ordered CoGa0.5Al0.5(001) (P4/mmm, No. 123) (a half-occupied layer of Co termination above GaAl) was studied in r²SCAN, where its azimuthally averaged tensile surface stress equals 1.3 N/m. Within r²SCAN, NiAsSe(210) (P2_13, No. 198) (Se (out of AsSe) termination above a half-occupied layer of Ni, As (out of AsSe) and Ni) is found to have an azimuthally averaged tensile surface stress of 1.9 N/m. Li2In(001) (Cmcm, No. 63) (Li2In termination above Li2In) was studied in r²SCAN, where its azimuthally averaged tensile surface stress equals 0.3 N/m. Within r²SCAN, the (101) surface of HfGeS (P4/nmm) (ending in S over Ge) is found to have an azimuthally averaged tensile surface stress of 3.4 N/m. The (010) surface of MnAl2 (Cmcm) (ending in Al over Mn) was studied in r²SCAN, where its azimuthally averaged tensile surface stress equals 1.5 N/m. β-SeO2(010) (O termination above SeO) was studied in r²SCAN+rVV10, where its azimuthally averaged tensile surface stress equals -0.2 N/m. Within r²SCAN, La3Si2(001) (P4/mbm, No. 127) (a half-occupied layer of La termination above LaSi2) is found to have an azimuthally averaged tensile surface stress of 1.3 N/m. Within r²SCAN, the (100) surface of HfAg (P4/nmm) (ending in half a plane of HfAg over HfAg) is found to have an azimuthally averaged tensile surface stress of 2.3 N/m. Within r²SCAN, the (110) surface of TmN (Fm-3m) (ending in half a plane of TmN over TmN) (remark: 4f levels left out) is found to have an azimuthally averaged tensile surface stress of 0.7 N/m. Within r²SCAN, La3SnO3(100) (C2/m, No. 12) (O termination above Sn) is found to have an azimuthally averaged tensile surface stress of 0.6 N/m. Within r²SCAN+rVV10, ordered SrTe0.75Se0.25(10-1) (P2/c, No. 13) (Sr4Te3Se termination above Sr4Te3Se) is found to have an azimuthally averaged tensile surface stress of 0.7 N/m. Sb3AsSe6(10-2) (P2_1/m, No. 11) (Se termination above Se and SbAsSe3) was studied in r²SCAN+rVV10, where its azimuthally averaged tensile surface stress equals 0.0 N/m. The (10-1) surface of Ni5O6 (C2/m) (ending in Ni5O6 over Ni5O6) was studied in r²SCAN, where its azimuthally averaged tensile surface stress equals 2.9 N/m. Within r²SCAN, Nb4NiSi(100) (P4/mcc, No. 124) (a half-occupied layer of Ni termination above Nb) is found to have an azimuthally averaged tensile surface stress of 3.5 N/m. Within r²SCAN, the (101) surface of Ce5Tl3 (I4/mcm) (ending in Ce over Tl) is found to have an azimuthally averaged tensile surface stress of 0.4 N/m. H-phase Ti2CS(0001) (a half-occupied layer of S termination above Ti) was studied in r²SCAN, where its azimuthally averaged tensile surface stress equals 1.8 N/m. Cd2ZnSe2S(310) (Cmc2_1, No. 36) (CdSe termination above CdZnSeS) was studied in r²SCAN+rVV10, where its azimuthally averaged tensile surface stress equals 0.1 N/m. Within r²SCAN+rVV10, CuInGa4Se8(103) (P-42m, No. 111) (a half-occupied layer of CuIn termination above 2 Se) is found to have an azimuthally averaged tensile surface stress of 0.2 N/m. Within r²SCAN, TbPdGa2(001) (Cmcm, No. 63) (Ga termination above TbPd) is found to have an azimuthally averaged tensile surface stress of 1.1 N/m. YRu2Ge2(001) (I4/mmm, No. 139) (a half-occupied layer of Y termination above Ge) was studied in r²SCAN, where its azimuthally averaged tensile surface stress equals 0.3 N/m. Within r²SCAN, Sc3Ir4Zn(100) (P4/mmm, No. 123) (a half-occupied layer of Ir termination above Sc3Zn) is found to have an azimuthally averaged tensile surface stress of 1.1 N/m. Cu2As(100) (P4/nmm, No. 129) (Cu2As termination above Cu2As) was studied in r²SCAN, where its azimuthally averaged tensile surface stress equals 0.6 N/m. Within r²SCAN, Sr5Pd2In(110) (I4/mcm, No. 140) (a half-occupied layer of Sr4Pd2 termination above Pd) is found to have an azimuthally averaged tensile surface stress of 0.2 N/m. AgCr2Te4(111) (Fd-3m, No. 227) (a half-occupied layer of Cr termination above Ag) was studied in r²SCAN+rVV10, where its azimuthally averaged tensile surface stress equals 0.6 N/m. La2Ni2Al(100) (C2/c, No. 15) (La termination above Ni) was studied in r²SCAN, where its azimuthally averaged tensile surface stress equals 1.3 N/m. The (10-1) surface of Nb9WO25 (C2) (ending in half a plane of O over NbO) was studied in r²SCAN+U, where its azimuthally averaged tensile surface stress equals 1.9 N/m. Within r²SCAN, VAuAl(101) (P4/nmm, No. 129) (Al termination above V) is found to have an azimuthally averaged tensile surface stress of 1.6 N/m.